DFT results

| formula | space group | method | remark | result |
|---|---|---|---|---|
| CaMgAg | P-62m | r2SCAN meta-GGA | - | unit-cell volume (9 atoms) 223.8 Å³ |
| Ca2Ge3O8 | C2/m | SevenNet-l3i5 (machine-learned potential) | - | unit-cell volume (26 atoms) 314.9 Å³ |
| GaB2AlN3As | Pm | r2SCAN meta-GGA | - | unit-cell volume 82.78 Å³; number of formula units Z 1 |
| titanium oxyfluoride | P3_121 | DFT (PBE) | - | unit-cell volume 172.0 Å³; number of atoms in the cell 12 |
| SbPbAsO6 | P312 | MACE-MPA-0 (machine-learned potential) | - | unit-cell volume 128.4 Å³; number of formula units Z 1 |
| Cu6PtNi | P4/mmm | vdW-DF-cx | - | unit-cell volume 94.32 Å³; number of atoms in the cell 8 |
| SrCdSnO4 | P2/m | HSE06 hybrid DFT | - | unit-cell volume (Z = 2) 191.9 Å³ |
| CaHgZn2Te4 | I-4 | DFT (PBEsol) | - | unit-cell volume (Z = 2) 526.0 Å³; volume per atom 32.87 Å³ |
| Tb7Cu2Te2 | Imm2 | HSE06 hybrid DFT | - | unit-cell volume 605.9 Å³; number of atoms in the cell 22; volume per atom 27.54 Å³ |
| Li2Sr2BN3 | P-6m2 | r2SCAN meta-GGA | - | unit-cell volume 133.5 Å³; number of formula units Z 1; volume per atom 16.69 Å³ |
| Hg2CdO3 | Cmc2_1 | DFT (PBEsol) | - | unit-cell volume (Z = 4) 410.8 Å³ |
| Al3BC3 | P6_3/mmc | r2SCAN meta-GGA | - | unit-cell volume 159.0 Å³; number of formula units Z 2 |
| Li2HgSc2Te5 | R3m | r2SCAN+rVV10 | - | unit-cell volume (hexagonal axes, Z = 3) 887.1 Å³; volume per atom 29.57 Å³ |
| MgAg2SnSe3Te | Cm | HSE06 hybrid DFT | - | unit-cell volume 465.0 Å³; number of atoms in the cell 16; volume per atom 29.06 Å³ |
| phosphorus trifluoride | P6_3 | r2SCAN+D3(BJ) | doubtful | unit-cell volume (Z = 2) 129.4 Å³ |
| NdNi5Sn | P6_3/mmc | r2SCAN meta-GGA | - | unit-cell volume (Z = 4) 405.4 Å³; volume per atom 14.48 Å³ |
| Ge9Si2C | P3m1 | DFT (PBEsol) | - | unit-cell volume 247.0 Å³; number of atoms in the cell 12 |
| La2IrGe3 | Fmmm | r2SCAN+rVV10 | - | unit-cell volume 1092 Å³; number of formula units Z 8 |
| ilmenite-type manganese metastannate | R-3 | HSE06 hybrid DFT | not the ground state | unit-cell volume (hexagonal axes, 30 atoms) 361.3 Å³ |
| Er2SbSe | R-3m | PET-OMat-S (machine-learned potential) | - | unit-cell volume (hexagonal axes, 12 atoms) 314.1 Å³ |
| Al6Si5 | R-3c | r2SCAN+D3(BJ)-ATM | - | unit-cell volume (hexagonal axes, 66 atoms) 1256 Å³; volume per atom 19.02 Å³ |
| PtCuNi2 | P4/mmm | r2SCAN+rVV10 | - | unit-cell volume (4 atoms) 47.73 Å³; volume per atom 11.93 Å³ |
| Ti3NiO | Cmcm | r2SCAN meta-GGA | - | unit-cell volume 252.0 Å³; number of atoms in the cell 20 |
| CsGeClI2 | Pmmm | PET-OMat-S (machine-learned potential) | - | unit-cell volume 196.3 Å³; number of atoms in the cell 5 |
| Tl2Cu2SnS4 | Ibam | r2SCAN meta-GGA | - | unit-cell volume (Z = 4) 828.4 Å³ |
| LiBe2InTe4 | I-4 | HSEsol | - | unit-cell volume (16 atoms) 419.4 Å³ |
| GeSiS4 | I-4 | r2SCAN meta-GGA | - | unit-cell volume 279.4 Å³; number of atoms in the cell 12 |
| Zn2TeS | P4/mmm | DFT-LDA | - | unit-cell volume (4 atoms) 76.39 Å³ |
| Er3Zn4Si4 | C2/m | r2SCAN meta-GGA | - | unit-cell volume (Z = 2) 409.4 Å³; volume per atom 18.61 Å³ |
| monoclinic Cr3Te4 | - | DFT (PBE) | - | unit-cell volume 346.5 Å³; number of formula units Z 2 |
| VCo3S4 | P-43m | r2SCAN meta-GGA | - | unit-cell volume (Z = 1) 132.6 Å³ |
| SrNbO3 | R-3c | TPSS | - | unit-cell volume (hexagonal axes, 30 atoms) 397.8 Å³ |